Within HSEsol, Mg6PdTi5Br36 (P321) is found to have a theoretical band gap including spin-orbit coupling of 2.12 eV, a ρ$_{calc}$ of 4.00 g cm⁻³ and a formation energy with respect to competing phases of 9 meV atom⁻¹.

CaEuAu$_{2}$In$_{4}$ (Amm2, No. 38) was studied in r2SCAN, where its theoretical band gap including spin-orbit coupling equals 0.00 eV.

Pd$_{8}$SnAs$_{2}$ (C2/m, No. 12) was studied in r2SCAN, where its theoretical band gap including spin-orbit coupling equals 0.00 eV.

A randomly substituted solid solution of MgW$_{0.35}$Mo$_{0.65}$O$_{4}$ (P2/c, No. 13) was studied in HSE06, where its theoretical band gap including spin-orbit coupling equals 4.11 eV, its theoretical minimum direct band gap equals 4.13 eV and its theoretical band-gap bowing equals 0.73 eV.

Ni$_{3}$Pa(BO$_{3}$)$_{4}$ (C2, No. 5) was studied in r2SCAN+U, where its theoretical band gap including spin-orbit coupling equals 0.00 eV.

Within r2SCAN, TiIrZn$_{2}$ (P2$_{1}$/m, No. 11) is found to have a theoretical band gap including spin-orbit coupling of 0.00 eV.

Within HSE06, CuMg$_{30}$AlO$_{32}$ (P4/mmm, No. 123) is found to have a theoretical band gap including spin-orbit coupling of 3.53 eV.

Within r2SCAN, MgPtSn$_{2}$ (P2$_{1}$/m, No. 11) is found to have a theoretical band gap including spin-orbit coupling of 0.00 eV.

SrAu6Bi2 (Immm) was studied in r2SCAN, where its theoretical band gap including spin-orbit coupling equals 0.00 eV.

A random alloy of Zn1.8Mg0.2PN3 (Cmc21) was studied in HSE06, where its theoretical band gap including spin-orbit coupling equals 4.27 eV, its smallest vertical energy gap at the Brillouin-zone points calculated equals 5.13 eV and its theoretical band-gap bowing equals 0.16 eV.

Within r2SCAN, Sc2Ta3Ge4 (P21/c) is found to have a theoretical band gap including spin-orbit coupling of 0.00 eV.

Within r2SCAN, Ba$_{2}$Rh$_{4}$InSb$_{3}$ (P-4m2, No. 115) is found to have a theoretical band gap including spin-orbit coupling of 0.00 eV.

Sr$_{5}$Pt$_{4}$ (Pnma, No. 62) was studied in r2SCAN, where its theoretical band gap including spin-orbit coupling equals 0.00 eV.

CaHf$_{4}$S$_{8}$ (R-3m, No. 166) was studied in r2SCAN, where its theoretical band gap including spin-orbit coupling equals 0.00 eV.

Within HSE06, Y$_{9}$Al$_{5}$S$_{21}$ (R3, No. 146) is found to have a theoretical band gap including spin-orbit coupling of 3.32 eV.

Ca$_{2}$Pd$_{3}$PtGa$_{4}$ (P-4m2, No. 115) was studied in r2SCAN, where its theoretical band gap including spin-orbit coupling equals 0.00 eV.